Calculated properties

Formula & Symmetry & Case & Theory & Result & measured \\
\hline
GeH3BCl5PSi & P21/m & at 1 GPa & GW (G0W0@r2SCAN) & theoretical band gap E$_g$ 5.1 eV & - \\
cubic C$_4$TaZr$_3$ & Pm-3m & - & r2SCAN & rms Fermi velocity 7.88 10⁵ m/s; ω$_p$,a 5.03 eV; plasma frequency along the b axis 5.03 eV; c-axis plasma frequency 5.03 eV & - \\
MnSn2I6 & P-31m & - & r2SCAN+U+rVV10 & mean Bader atomic volume of manganese 14.0 Å^3; mean Bader atomic volume of tin 24.9 Å^3; mean Bader atomic volume of iodine 47.2 Å^3 & - \\
cubic Ni$_3$Se$_4$V & P-43m & - & HSE06 & theoretical direct gap E$_g$^dir 1.38 eV & - \\
tetragonal As$_3$BiPd$_4$Sr$_2$ & P-4m2 & - & r2SCAN & ħω_p 3.82 eV; rms band velocity at the Fermi level 5.17 ×10⁵ m/s; product of electrical resistivity ρ and carrier mean free path λ 18.7 ×10⁻¹⁶ Ω m²; minimum unscreened plasma frequency 3.01 eV; max. plasma freq. 4.17 eV; ρ$_{0λ}$ along the best axis 15.6 ×10⁻¹⁶ Ω m² & - \\
monoclinic Ge$_4$S$_7$Te & Pm & - & LDA & theoretical band gap E$_g$ 0.0 eV & - \\
monoclinic Cl$_6$CsCuPu & C2 & - & r2SCAN+rVV10 & density of states at the Fermi level with spin-orbit coupling 0.70 per eV per atom & - \\
monoclinic Mn$_2$Ni$_7$Pt$_2$ & C2/m & - & PBEsol & formation energy per atom 0.0 eV per atom & - \\
hexagonal close-packed titanium & - & - & r2SCAN & α$_V$/3 at 100 K 4.0 10⁻⁶/K; α$_V$/3 at 200 K 6.5 10⁻⁶/K; α$_V$/3 at 300 K 7.3 10⁻⁶/K; α$_V$/3 at 400 K 7.6 10⁻⁶/K; α$_V$/3 at 500 K 7.8 10⁻⁶/K; α$_V$/3 at 700 K 8.0 10⁻⁶/K & linear thermal expansion coefficient = 8.5 10⁻⁶/K (hcp, 298 K) \\
cubic MnTi & Pm-3m & - & r2SCAN & shear elastic modulus 53 GPa; Young's modulus 133 GPa & - \\
orthorhombic C$_4$H$_4$CuN$_3$O$_3$ & Pnma & - & r2SCAN+rVV10 & hole DOS mass m$_{dh}$ 10 mₑ; effective density of states for holes at T = 300 K 8.2e+20 per cm³; splitting of the top two valence bands 0.00 eV & - \\
rhombohedral In$_2$Mg$_3$Se$_6$ & R-3m & - & G0W0 with spin-orbit coupling & theoretical band gap E$_g$ 2.0 eV & - \\